## HfZr2Al [P4/mmm]
DFT-HSE06 results
conventional cell volume (4 atoms): 82.98 Å³

## SrLi4P2 [R-3m]
HISS results
unit cell volume (hexagonal axes, 21 atoms): 369.8 Å³